1. Sr3Mg3Ag8 in Immm, no. 71: r2SCAN Ag 4d electron count per atom (filled states) 9.9, mean energy of the filled silver 4d states measured from the Fermi level -5.00 eV
2. Ta4Pd3Se12 in C2/m: r2SCAN+rVV10 Pd 4d electron count per atom (filled states) 8.9, mean energy of the filled palladium 4d states measured from the Fermi level -3.94 eV, Ta 5d electron count per atom (filled states) 3.8, Se 4p electron count per atom (filled states) 4.3, mean energy of the filled selenium 4p states measured from the Fermi level -3.65 eV
3. Tm2Ni12P7 in P-6, no. 174: r2SCAN Tm 5d electron count per atom (filled states) 2.5, Ni 3d electron count per atom (filled states) 8.8, mean energy of the filled nickel 3d states measured from the Fermi level -2.51 eV, P 3p electron count per atom (filled states) 3.8, mean energy of the filled phosphorus 3p states measured from the Fermi level -5.47 eV
4. PdPt3Ga in Cmcm: r2SCAN Pd 4d electron count per atom (filled states) 9.2, mean energy of the filled palladium 4d states measured from the Fermi level -3.07 eV, Pt 5d electron count per atom (filled states) 9.0, mean energy of the filled platinum 5d states measured from the Fermi level -3.29 eV, Ga 4s electron count per atom (filled states) 1.2, mean energy of the filled gallium 4s states measured from the Fermi level -7.45 eV
5. ScCrO3 in P213: r2SCAN+U Sc 3d electron count per atom (filled states) 1.2, Sc 3d-band center vs. VBM (occupied states) -3.38 eV, Cr 3d electron count per atom (filled states) 4.1, Cr 3d-band center vs. VBM (occupied states) -2.06 eV, O 2p electron count per atom (filled states) 5.0, O 2p-band center vs. VBM (occupied states) -3.06 eV
6. VWRu2 in P4/mmm, no. 123: r2SCAN V 3d electron count per atom (filled states) 3.8, mean energy of the filled vanadium 3d states measured from the Fermi level -3.11 eV, W 5d electron count per atom (filled states) 4.8, mean energy of the filled tungsten 5d states measured from the Fermi level -2.92 eV, Ru 4d electron count per atom (filled states) 7.3, mean energy of the filled ruthenium 4d states measured from the Fermi level -3.31 eV
7. FrIF2 in R-3m, no. 166: r2SCAN I 5p electron count per atom (filled states) 4.4, I 5p-band center vs. VBM (occupied states) -1.07 eV, F 2p electron count per atom (filled states) 5.6, F 2p-band center vs. VBM (occupied states) -3.40 eV
8. ScRh4PdGa2 in P4/mmm, no. 123: r2SCAN Sc 3d electron count per atom (filled states) 1.8, mean energy of the filled scandium 3d states measured from the Fermi level -2.82 eV, Rh 4d electron count per atom (filled states) 8.4, mean energy of the filled rhodium 4d states measured from the Fermi level -2.54 eV, Pd 4d electron count per atom (filled states) 9.2, mean energy of the filled palladium 4d states measured from the Fermi level -3.02 eV
9. Fe4NiPt4 in I4/mmm, no. 139: r2SCAN Fe 3d electron count per atom (filled states) 6.6, mean energy of the filled iron 3d states measured from the Fermi level -3.42 eV, Ni 3d electron count per atom (filled states) 8.8, mean energy of the filled nickel 3d states measured from the Fermi level -2.17 eV, Pt 5d electron count per atom (filled states) 9.0, mean energy of the filled platinum 5d states measured from the Fermi level -3.90 eV
10. C8H4CuN4NiS4 in P42/mmc, no. 131: r2SCAN+rVV10 N 2p electron count per atom (filled states) 3.2, mean energy of the filled nitrogen 2p states measured from the Fermi level -6.12 eV, H 1s electron count per atom (filled states) 0.6, mean energy of the filled hydrogen 1s states measured from the Fermi level -7.36 eV, S 3p electron count per atom (filled states) 4.3, mean energy of the filled sulfur 3p states measured from the Fermi level -3.58 eV
11. AgRhSe2 in P63/mmc, no. 194: r2SCAN Ag 4d electron count per atom (filled states) 9.8, Ag 4d-band center vs. VBM (occupied states) -3.94 eV, Rh 4d electron count per atom (filled states) 8.0, Rh 4d-band center vs. VBM (occupied states) -2.45 eV, Se 4p electron count per atom (filled states) 4.4, Se 4p-band center vs. VBM (occupied states) -3.41 eV
12. Pd12AuSn3 in P4/mmm: r2SCAN Sn 5p electron count per atom (filled states) 2.4, mean energy of the filled tin 5p states measured from the Fermi level -4.24 eV
13. Ba2IrCuN in P4/mmm, no. 123: r2SCAN+rVV10 N 2p electron count per atom (filled states) 4.2, mean energy of the filled nitrogen 2p states measured from the Fermi level -4.77 eV
14. Ni2CoV3(PO4)6 in P1, no. 1: r2SCAN+U P 3p electron count per atom (filled states) 1.0, P 3p-band center vs. VBM (occupied states) -6.70 eV, O 2p electron count per atom (filled states) 5.0, O 2p-band center vs. VBM (occupied states) -4.52 eV
15. PbFCl-type lead fluoroiodide: r2SCAN+rVV10 Pb 6s electron count per atom (filled states) 1.9, Pb 6s-band center vs. VBM (occupied states) -6.56 eV, Pb 6p electron count per atom (filled states) 1.1, Pb 6p-band center vs. VBM (occupied states) -3.68 eV, I 5p electron count per atom (filled states) 5.3, I 5p-band center vs. VBM (occupied states) -1.28 eV
16. RhIn8Bi2 in Cm, no. 8: r2SCAN Bi 6s electron count per atom (filled states) 1.8, mean energy of the filled bismuth 6s states measured from the Fermi level -10.72 eV, Bi 6p electron count per atom (filled states) 3.1, mean energy of the filled bismuth 6p states measured from the Fermi level -2.65 eV
17. Ti4RuS8 in C2/m: r2SCAN Ti 3d electron count per atom (filled states) 2.7, mean energy of the filled titanium 3d states measured from the Fermi level -3.38 eV, Ru 4d electron count per atom (filled states) 7.0, mean energy of the filled ruthenium 4d states measured from the Fermi level -2.77 eV, S 3p electron count per atom (filled states) 4.5, mean energy of the filled sulfur 3p states measured from the Fermi level -4.01 eV
18. Ca2ZnGa in P4/mmm: r2SCAN Zn 3d electron count per atom (filled states) 10, mean energy of the filled zinc 3d states measured from the Fermi level -7.16 eV, Ga 4s electron count per atom (filled states) 1.7, mean energy of the filled gallium 4s states measured from the Fermi level -5.77 eV, Ga 4p electron count per atom (filled states) 3.0, mean energy of the filled gallium 4p states measured from the Fermi level -1.34 eV
19. ZrAgZnIn in Pmmm: r2SCAN In 5s electron count per atom (filled states) 1.3, mean energy of the filled indium 5s states measured from the Fermi level -5.68 eV, In 5p electron count per atom (filled states) 2.6, mean energy of the filled indium 5p states measured from the Fermi level -2.73 eV
20. ScMnFeB2 in I-4m2, no. 119: r2SCAN Sc 3d electron count per atom (filled states) 1.8, mean energy of the filled scandium 3d states measured from the Fermi level -2.71 eV, Mn 3d electron count per atom (filled states) 5.8, mean energy of the filled manganese 3d states measured from the Fermi level -2.24 eV, Fe 3d electron count per atom (filled states) 6.8, mean energy of the filled iron 3d states measured from the Fermi level -2.37 eV
21. CoSnAs in Pmn21, no. 31: r2SCAN Co 3d electron count per atom (filled states) 7.9, mean energy of the filled cobalt 3d states measured from the Fermi level -1.77 eV, Sn 5s electron count per atom (filled states) 1.5, mean energy of the filled tin 5s states measured from the Fermi level -6.88 eV, Sn 5p electron count per atom (filled states) 2.5, mean energy of the filled tin 5p states measured from the Fermi level -3.24 eV
22. C10H16FeN6O2 in Cc, no. 9: r2SCAN+rVV10 N 2p electron count per atom (filled states) 3.0, N 2p-band center vs. VBM (occupied states) -6.62 eV, H 1s electron count per atom (filled states) 0.6, H 1s-band center vs. VBM (occupied states) -7.04 eV
23. Rb2BiNpO6 in Fm-3m, no. 225: r2SCAN Rb 4p electron count per atom (filled states) 5.9, Rb 4p-band center vs. VBM (occupied states) -9.26 eV, Bi 6s electron count per atom (filled states) 1.8, Bi 6s-band center vs. VBM (occupied states) -8.16 eV, Bi 6p electron count per atom (filled states) 1.2, Bi 6p-band center vs. VBM (occupied states) -3.82 eV
24. Pd5Si in Cmcm, no. 63: r2SCAN Pd 4d electron count per atom (filled states) 9.3, mean energy of the filled palladium 4d states measured from the Fermi level -2.87 eV, Si 3p electron count per atom (filled states) 2.6, mean energy of the filled silicon 3p states measured from the Fermi level -4.91 eV